PET-OMAD-S (machine-learned potential) gives Mo₂Ta₅ (space group I4/mmm, no. 139) a volume of the conventional unit cell of 236.4 Å³, a number of formula units Z of 2 and a volume per atom of 16.89 Å³.
HSE06 gives TaLi₅O₅ (space group C2/m, no. 12) a volume of the conventional unit cell of 212.5 Å³, a number of formula units Z of 2 and a volume per atom of 9.660 Å³.
LDA predicts that PbSnZn₂As₂Sb₂ (space group C2, no. 5) has a volume of the conventional unit cell of 448.8 Å³, a number of atoms in the cell of 16 and a volume per atom of 28.05 Å³.
r2SCAN predicts that Nb3Mo2C (space group C2/m) has a volume of the conventional unit cell of 2379 Å³ and a number of formula units Z of 26.